With r²SCAN+rVV10, we obtain for TlCaF5 (C2/c, #15) a conventional cell volume (28 atoms) of 475.4 Å³ and a volume per atom of 16.98 Å³.
With r²SCAN, we obtain for rutile (TiO2) a conventional cell volume (Z = 2) of 62.41 Å³ and a volume per atom of 10.40 Å³.